DFT results

DD-RSH-CAM gives B₃NP₂ (space group #44) (+1.2% uniaxial strain along [001]) a calculated Eg (direct) of 2.026 eV. HSEsol predicts that USnS (space group P4/nmm) has a density of states within about 0.2 eV of the Fermi energy of 0.347 states/eV per atom, a spin polarization around the Fermi energy of 38.39 % and a largest local spin magnetic moment μ_spin of 2.021 μ_B. DFT-HSE06 predicts that TaSi2C3 (space group P3m1) (-1% uniaxial strain along [0001]) (remark: without LO-TO splitting) has a highest phonon wavenumber at q = 0 (without LO–TO splitting) of 832 cm⁻¹. HISS predicts that CaCdCu₄O₆ (space group #25) has a calculated band-gap energy of 0.0 eV. r2SCAN+rVV10 predicts that Pm-3m YPt3(100) on I4/m Ba2CaWO6(001) (remark: this method failed a lab check: work of separation) has a work per unit area to separate the interface into two free surfaces of 2.21 J m-2. DFT-r2SCAN gives Na₃Sr₃GaP₄ (space group #186) a powder SHG coefficient of 13.0 pm/V, a d_max for E(2ω) ∥ E(ω) of 19.9 pm/V and a nonlinear optical Miller delta δM of 0.073 pm/V. r2SCAN+rVV10 with HSE06 band edges predicts that Bi (0001)/single-layer WSSe (Se side down) (remark: this method failed a lab check: a barrier's change between two contacts, against spectra) has a φBn of 0.549 eV and a φBp of 1.38 eV. DFT-HSE06 gives Be2TeSe (space group R3m) a calculated band-gap energy of 2.5 eV. DFT-r2SCAN gives Hf₃Zr₃NiBi₂ (space group #189) a density of states at the Fermi level with spin-orbit coupling of 0.63 per eV per atom. r2SCAN+rVV10 with HSE06 band edges predicts that a nitrogen-for-tellurium substitution in Ag₂GeTe₂S (space group #36) (in the growth that favours it most) has a defect formation energy ΔHD,q (q = 0, EF = EV) of 3.39 eV and a defect formation energy ΔHD,q (q = -1, EF = EV) of 3.44 eV. DFT-r2SCAN gives the (001) face of Ba₃TeO₄Br₂ (space group #38) (remark: may be polar) a surface energy of 0.5 J m-2. r2SCAN+rVV10 gives La₅Ru₂Te₂ (space group #64) a total ms (with SOC) of 0.71 μB per formula unit.